Simulation summary

monoclinic Al3 As3 In1 P1 [Cm, No. 8]
functional: PBEsol
volume of the conventional unit cell: 373.7 Å³
number of formula units Z: 2
volume per atom: 23.36 Å³

cubic F6 K1 Li1 Rh1 Tl1 [F-43m, No. 216]
functional: MS-B86bl
volume of the conventional unit cell (Z = 4): 584.9 Å³

tetragonal Co1 Ir4 [I4/m, No. 87]
functional: SevenNet-l3i5 (machine-learned potential)
volume of the conventional unit cell (Z = 2): 139.2 Å³
volume per atom: 13.92 Å³

RbAgSiCl6 [P312]
functional: r2SCAN
volume of the conventional unit cell (Z = 1): 265.0 Å³

tetragonal Bi1 Hg1 Li2 [I4/mmm, No. 139]
functional: r2SCAN+rVV10
volume of the conventional unit cell: 162.9 Å³
number of atoms in the cell: 8

monoclinic K8 O12 Si3 Sn1 [Pm, No. 6]
functional: r2SCAN
remark: doubtful
volume of the conventional unit cell (24 atoms): 357.8 Å³

rhombohedral Bi1 Na12 Nb3 O16 [R3m, No. 160]
functional: r2SCAN
volume of the conventional unit cell (hexagonal axes, 96 atoms): 1181 Å³

rhombohedral Mo2 Ru3 [R-3m, No. 166]
functional: RPBE
volume of the conventional unit cell (hexagonal axes): 223.7 Å³
number of atoms in the cell: 15
volume per atom: 14.91 Å³